DFT results

Compound & Symmetry & Functional & Result \\
\hline
rock-salt hafnium carbide & Fm-3m, #225 & rev-vdW-DF2 & unit cell volume 99.17 Å³; number of atoms in the cell 8 \\
BaMnZnAs2 & P4/nmm, #129 & r2SCAN+rVV10 & unit cell volume 228.0 Å³; number of formula units Z 2 \\
orthorhombic perovskite scandium aluminate & - & PBEsol & unit cell volume 185.5 Å³; number of formula units Z 4 \\
BaY2O4 & Pnma & SCAN & unit cell volume 434.0 Å³; number of atoms in the cell 28 \\
KLiCdSe2 & C2/m, #12 & r2SCAN50+SOC & unit cell volume (Z = 4) 552.6 Å³; volume per atom 27.63 Å³ \\
MgZr4N & C2/c, #15 & r²SCAN & unit cell volume 479.5 Å³; number of atoms in the cell 24 \\
SrLa2Pd9 & R-3m, #166 & PBEsol & unit cell volume (hexagonal axes) 673.0 Å³; number of formula units Z 3; volume per atom 18.70 Å³ \\
KBa3Sn2TaO10 & I4mm, #107 & r²SCAN & unit cell volume (Z = 2) 501.8 Å³ \\
Mg2ScWO6 & C2/m & r2SCAN+D3(BJ)-ATM & unit cell volume (20 atoms) 219.2 Å³; volume per atom 10.96 Å³ \\
Fr2PaPo3 & C2/m, #12 & r2SCAN+rVV10 & unit cell volume (24 atoms) 1162 Å³ \\
HfZr4N5 & I4/mmm, #139 & PBEsol & unit cell volume 234.2 Å³; number of formula units Z 2 \\
LaBiBr6 & P-6, #174 & r²SCAN & unit cell volume (Z = 1) 255.9 Å³ \\